Computed values

crystal	symmetry	system	functional	dilute heat of solution of Mg [eV]	ΔH$_{sol}$(Mg) at saturation [eV]	volume change per Mg solute atom [Å^3]
Zr6C5	C2/m	dilute Mg solute	DFT (r2SCAN)	2.38	2.38	-0.2